Calculated properties

| Compound | Symmetry | Case | Theory | Remark | Result | expt. |
|---|---|---|---|---|---|---|
| CaCuIn5 | P4/mmm | - | r²SCAN | - | volume per atom 23.6 Å³ per atom | - |
| cubic Mn1 Nb1 Ru1 Si1 | F-43m | - | r²SCAN | - | K/μ 2.11; speed of sound (longitudinal) 7.04 km/s; transverse elastic wave velocity v_t 3.80 km/s; average speed of sound 4.24 km/s; Debye characteristic temperature 532 K; theoretical minimum κ_L 1.5 W m-1 K-1 | - |
| monoclinic Ni6 Ti1 Zn5 | P2/m | - | r²SCAN | - | 3d-projected electron count per Ti site in the occupied bands 3.1; Ti 3d-band center vs. E_F (occupied states) -2.56 eV; 3d-projected electron count per Ni site in the occupied bands 9.0; Ni 3d-band center vs. E_F (occupied states) -2.03 eV; 3d-projected electron count per Zn site in the occupied bands 10; Zn 3d-band center vs. E_F (occupied states) -7.49 eV | - |
| orthorhombic Ca1 Eu1 N4 Ti2 | Pmm2 | - | r²SCAN | - | shortest Ti–N distance 1.85 Å; shortest Ca–N distance 2.41 Å; shortest Eu–N distance 2.42 Å | - |
| film of tetragonal HfSiO4(100) on tetragonal TiAl(001) | - | - | r²SCAN+rVV10 | this method missed its lab check | bulk-crystal DC dielectric constant of the film material in the thickness direction 11.4; high-frequency relative permittivity ε_∞ of the film's bulk crystal along the interface normal 3.66 | - |
| BaLa2In2O7 | P42/mnm | La vacancy, in the growth that favours it most | r²SCAN with HSE06 band edges | - | charge-state +1 formation energy (E_F at the VB maximum) 4.07 eV; charge-state 0 formation energy (E_F at the VB maximum) 4.44 eV; charge-state -2 formation energy (E_F at the VB maximum) 6.30 eV; charge-state -3 formation energy (E_F at the VB maximum) 7.29 eV | - |
| tetragonal Ag2 Ba1 In6 | P4/mmm | - | r²SCAN | - | reflectivity at 450 nm 77 %; reflectivity at 550 nm 75 %; reflectivity at 633 nm 75 %; reflectivity at 650 nm 75 % | - |
| La2Pd4AuAl3 | P-4m2 | - | r²SCAN | - | unscreened plasma energy of the conduction electrons 4.56 eV; lowest principal unscreened plasma frequency 3.17 eV; first (lowest) plasmon energy 11.46 eV; plasmonic quality factor −ε_1/ε_2 at 633 nm 0.62; solar absorptivity of the opaque material 34 %; daylight transmission at 10 nm thickness 36 % | - |
| tetragonal Au2 Ba1 Mg1 Sn1 | I-4m2 | - | r²SCAN | metallic, and in good metals electrons carry most of the heat | K/μ 2.85; speed of sound (longitudinal) 3.20 km/s; transverse elastic wave velocity v_t 1.56 km/s; average speed of sound 1.76 km/s; Debye characteristic temperature 177 K; theoretical minimum κ_L 0.41 W m-1 K-1 | - |
| trigonal Al4 Ga2 O9 | P-3c1 | holes | HSE06 with spin–orbit coupling | - | Seebeck coefficient S at T = 900 K and doping concentration 1e+18 cm⁻³ 849 μV/K; Seebeck coefficient S at T = 900 K and doping concentration 1e+19 cm⁻³ 651 μV/K; Seebeck coefficient S at T = 900 K and doping concentration 1e+20 cm⁻³ 453 μV/K; Seebeck coefficient S at T = 900 K and doping concentration 1e+21 cm⁻³ 256 μV/K | - |
| tetragonal Cu1 O1 | P42/mmc | using the AgO cell parameters | HSE | - | theoretical band gap E_g 0.00 eV | - |
| Y2Sc5Ir3 | Cmc21 | - | r²SCAN | - | volume per atom 21.4 Å³ per atom | - |
| orthorhombic Cd1 Pb1 S1 Te1 | Pmm2 | - | GGA-PBEsol | - | lowest optical phonon frequency at Γ (imaginary shown as negative) 41.20 cm⁻¹ | - |
| Y2CrSbO7 | Imma | - | r²SCAN+U | - | elastic constant C11 338 GPa; elastic constant C12 120 GPa; elastic constant C13 114 GPa; elastic constant C22 348 GPa; elastic constant C23 120 GPa; elastic constant C33 344 GPa | - |
| orthorhombic Hf1 Si1 | Cmcm | - | optB88-vdW | - | formation energy -0.73 eV/atom | Hf1 Si1 (Pnma): formation enthalpy = -142 kJ/mol (298 K) |
| La2Rh3ZnSi4 | P-4m2 | - | r²SCAN | - | reflectivity at 450 nm 42 %; reflectivity at 550 nm 50 %; reflectivity at 633 nm 51 %; reflectivity at 650 nm 53 % | - |